First-principles data

## NpTaO4 in P2/c
r²SCAN results
electron density of states mass: 4.2 m_e
effective density of conduction states at 300 K: 2.2e+20 per cm³
distance to the next conduction band of its spin: 0.11 eV
hole mass: 13 m_e
hole density of states mass: 13 m_e
effective density of valence states at 300 K: 1.1e+21 per cm³

## orthorhombic Ba2GeO4 in Pnma
r²SCAN results
electron density of states mass: 0.53 m_e
effective density of conduction states at 300 K: 9.8e+18 per cm³
distance to the next conduction band: 0.56 eV
hole mass: 2.0 m_e
hole density of states mass: 2.3 m_e
effective density of valence states at 300 K: 9e+19 per cm³

## monoclinic C6H18Cl4P2Re in P2_1/c
r²SCAN+rVV10 results
electron density of states mass: 14 m_e
effective density of conduction states at 300 K: 1.3e+21 per cm³
distance to the next conduction band of its spin: 0.00 eV
distance to the conduction bottom of the other spin: 1.99 eV
hole mass: 25 m_e
hole density of states mass: 8.8 m_e

## trigonal Ge2La6MgS14 in P3
r²SCAN results
electron density of states mass: 1.8 m_e
effective density of conduction states at 300 K: 6e+19 per cm³
distance to the next conduction band: 0.25 eV
hole mass: 0.82 m_e
hole density of states mass: 0.99 m_e
effective density of valence states at 300 K: 2.5e+19 per cm³

## triclinic Ag3F8Fe in P1
r²SCAN+U results
electron density of states mass: 4.4 m_e
effective density of conduction states at 300 K: 2.3e+20 per cm³
distance to the next conduction band of its spin: 0.28 eV
hole mass: 1.5 m_e
hole density of states mass: 3.3 m_e
effective density of valence states at 300 K: 1.5e+20 per cm³

## monoclinic Br8Ga2Ge in C2/m
r²SCAN+rVV10 results
electron density of states mass: 1.3 m_e
effective density of conduction states at 300 K: 3.8e+19 per cm³
distance to the next conduction band: 0.43 eV
hole mass: 2.6 m_e
hole density of states mass: 3.8 m_e
effective density of valence states at 300 K: 1.8e+20 per cm³

## monoclinic KLiO3Pu in P2_1/m
r²SCAN results
electron density of states mass: 12 m_e
effective density of conduction states at 300 K: 1.1e+21 per cm³
distance to the next conduction band of its spin: 0.00 eV
distance to the conduction bottom of the other spin: 1.19 eV
hole mass: 2.3 m_e
hole density of states mass: 4.2 m_e

## Ca2TiVO6 in P21/c
r²SCAN+U results
electron density of states mass: 1.2 m_e
effective density of conduction states at 300 K: 3.2e+19 per cm³
distance to the next conduction band of its spin: 0.00 eV
distance to the conduction bottom of the other spin: 0.57 eV
hole mass: 5.0 m_e
hole density of states mass: 6.2 m_e

## triclinic C24H30N4NiO2 in P-1
r²SCAN+rVV10 results
electron density of states mass: 12 m_e
effective density of conduction states at 300 K: 1e+21 per cm³
distance to the next conduction band: 0.40 eV
hole mass: 25 m_e
hole density of states mass: 13 m_e
effective density of valence states at 300 K: 1.2e+21 per cm³

## triclinic Bi3O7Ta in P-1
r²SCAN results
electron density of states mass: 3.0 m_e
effective density of conduction states at 300 K: 1.3e+20 per cm³
distance to the next conduction band: 0.30 eV
hole mass: 1.2 m_e
hole density of states mass: 1.4 m_e
effective density of valence states at 300 K: 4.2e+19 per cm³

## monoclinic F4PdRb in C2/c
r²SCAN results
electron density of states mass: 2.3 m_e
effective density of conduction states at 300 K: 8.9e+19 per cm³
distance to the next conduction band of its spin: 0.00 eV
hole mass: 2.5 m_e
hole density of states mass: 3.4 m_e
effective density of valence states at 300 K: 1.6e+20 per cm³

## rhombohedral Cl6InNa2Sb in R3
r²SCAN+rVV10 results
electron density of states mass: 8.1 m_e
effective density of conduction states at 300 K: 5.8e+20 per cm³
distance to the next conduction band: 0.00 eV
hole mass: 1.5 m_e
hole density of states mass: 1.4 m_e
effective density of valence states at 300 K: 4.3e+19 per cm³

## monoclinic HgI3 in C2
r²SCAN+rVV10 results
electron density of states mass: 0.99 m_e
effective density of conduction states at 300 K: 2.5e+19 per cm³
distance to the next conduction band: 0.54 eV
hole mass: 1.5 m_e
hole density of states mass: 3.5 m_e
effective density of valence states at 300 K: 1.6e+20 per cm³

## monoclinic EuO7P2Rb2 in C2/c
r²SCAN results
electron density of states mass: 0.30 m_e
effective density of conduction states at 300 K: 4.2e+18 per cm³
distance to the next conduction band of its spin: 0.94 eV
distance to the conduction bottom of the other spin: 0.14 eV
hole density of states mass: 36 m_e
effective density of valence states at 300 K: 5.5e+21 per cm³

## tetragonal CsGdTe4 in P4/nbm
r²SCAN+rVV10 results
electron density of states mass: 2.1 m_e
effective density of conduction states at 300 K: 7.4e+19 per cm³
distance to the next conduction band of its spin: 0.00 eV
hole mass: 0.47 m_e
hole density of states mass: 1.1 m_e
effective density of valence states at 300 K: 2.9e+19 per cm³

## monoclinic C3H8N2O in P2_1/c
r²SCAN+rVV10 results
electron density of states mass: 2.3 m_e
effective density of conduction states at 300 K: 8.7e+19 per cm³
distance to the next conduction band: 0.54 eV
hole mass: 15 m_e
hole density of states mass: 21 m_e
effective density of valence states at 300 K: 2.4e+21 per cm³

## triclinic Br6CuKTl in P1
r²SCAN+rVV10 results
electron density of states mass: 7.4 m_e
effective density of conduction states at 300 K: 5.1e+20 per cm³
distance to the next conduction band of its spin: 0.42 eV
hole mass: 15 m_e
hole density of states mass: 9.8 m_e
effective density of valence states at 300 K: 7.7e+20 per cm³

## monoclinic ErFO3Se in P2_1/c
r²SCAN results
electron density of states mass: 3.0 m_e
effective density of conduction states at 300 K: 1.3e+20 per cm³
distance to the next conduction band: 0.00 eV
hole mass: 3.3 m_e
hole density of states mass: 8.0 m_e
effective density of valence states at 300 K: 5.6e+20 per cm³

## triclinic Cu2PS5 in P1
r²SCAN+rVV10 results
electron density of states mass: 2.2 m_e
effective density of conduction states at 300 K: 8e+19 per cm³
distance to the next conduction band of its spin: 1.65 eV
hole mass: 2.1 m_e
hole density of states mass: 3.6 m_e
effective density of valence states at 300 K: 1.7e+20 per cm³

## orthorhombic F8K2NaTh in Pmmm
r²SCAN results
electron density of states mass: 11 m_e
effective density of conduction states at 300 K: 9e+20 per cm³
hole mass: 8.8 m_e
hole density of states mass: 6.8 m_e
effective density of valence states at 300 K: 4.5e+20 per cm³
distance to the next valence band of its spin: 0.03 eV

## LaTmO3 in Pnma
r²SCAN results
electron density of states mass: 3.4 m_e
effective density of conduction states at 300 K: 1.6e+20 per cm³
distance to the next conduction band: 0.11 eV
hole mass: 2.8 m_e
hole density of states mass: 6.9 m_e
effective density of valence states at 300 K: 4.6e+20 per cm³

## tetragonal As2InO8Sc in I-4m2
r²SCAN results
electron density of states mass: 0.37 m_e
effective density of conduction states at 300 K: 5.7e+18 per cm³
distance to the next conduction band: 1.63 eV
hole mass: 3.0 m_e
hole density of states mass: 4.5 m_e
effective density of valence states at 300 K: 2.4e+20 per cm³

## BaSrVF6 in P-31c
r²SCAN+U results
electron density of states mass: 0.35 m_e
effective density of conduction states at 300 K: 5.2e+18 per cm³
distance to the next conduction band of its spin: 1.24 eV
distance to the conduction bottom of the other spin: 0.17 eV
hole density of states mass: 37 m_e
effective density of valence states at 300 K: 5.6e+21 per cm³

## CaSnB12 in Fm-3m
r²SCAN results
electron density of states mass: 0.68 m_e
effective density of conduction states at 300 K: 1.4e+19 per cm³
distance to the next conduction band: 1.12 eV
hole mass: 0.32 m_e
hole density of states mass: 1.1 m_e
effective density of valence states at 300 K: 3e+19 per cm³